Calculated properties

- Ce2TeF4 in R-3m: HSE06 sizes of the largest moments within atomic spheres (Ce) 0.95 μB
- Ta5S8 in C2/m: HSE06 sizes of the largest moments within atomic spheres (Ta) 0.38 μB
- NiTeO4 in P21/c: HSE06 sizes of the largest moments within atomic spheres (Ni) 1.72 μB
- SrMn(SO4)2 in R-3: HSE06 sizes of the largest moments within atomic spheres (Mn) 4.34 μB